hexagonal Al3Ir [#194], (0001) in-plane biaxial strain of -1.5% by r2SCAN -> lattice constant a 4.206 Å, lattice constant c 7.780 Å, density 7.612 g/cm³, mean distance to the nearest neighbour 2.497 Å, shortest distance from Al to its first shell of neighbours 2.428 Å, longest distance from Al to its first shell of neighbours 2.766 Å [measured: unstrained Al3Ir (Na3As type, P63/mmc): c = 7.756 Å]